Calculated properties

According to r2SCAN+rVV10, Rb3KW2S8 in P-3m1, trigonal has a cohesive energy with spin-orbit coupling of 4.22 eV/atom.